Calculations on LiAc₂TaO₆ (R3̄) with PBE0 yield a M_tot of 0.00 μB per formula unit. Calculations on Sr(PF₆)₂ (P4̄m2) with r2SCAN+rVV10 yield a M_tot of 0.00 μB per formula unit. Calculations on Mn₅Br₄Cl₈ (P1) with r2SCAN+rVV10 yield a M_tot of 13.00 μB per formula unit. Calculations on HoTe₂ (Pnnm) with DFT (r2SCAN) (remark: 4f moments left out) yield a M_tot of 0.00 μB per formula unit. Calculations on AuAgCo₆In₄ (P3m1) with vdW-DF2 (remark: another spin order may be lower) yield a M_tot of 6.76 μB per formula unit. Calculations on LaNi₃B₄O₁₂ (R32) with HSEsol (remark: another spin order may be lower) yield a M_tot of 3.0 μB per formula unit. With rev-vdW-DF2, we obtain for minrecordite CaZn(CO₃)₂ a M_tot of 0.00 μB per formula unit. With DFT (PBE), we obtain for Fe₂Ni₂O (Cmmm) (remark: another spin order may be lower) a M_tot of 7.48 μB per formula unit. With DFT (r2SCAN), we obtain for Si3N4 (R3) a M_tot of 0.00 μB per formula unit. Calculations on Na3Cd2UO6 (C2/m) with r2SCAN+U yield a M_tot of 1.00 μB per formula unit. Calculations on Sc₃Cu₄Ga₄ (Immm) with DFT (r2SCAN) yield a M_tot of 0.00 μB per formula unit. With DFT (PBEsol), we obtain for SrMoO₃ (Pm3̄m) a M_tot of 0.00 μB per formula unit. With DFT (PBE), we obtain for Li₂SiF₆ (P2₁2₁2) a M_tot of 0.00 μB per formula unit. Calculations on CsNa2BeCl5 (I4/mcm) with r2SCAN+rVV10 yield a M_tot of 0.00 μB per formula unit. With DFT (r2SCAN), we obtain for RbKAgO(NO₃) (P1̄) a M_tot of 0.00 μB per formula unit. With WC, we obtain for MnCo2Ge (Fm-3m) a M_tot of 5.00 μB per formula unit.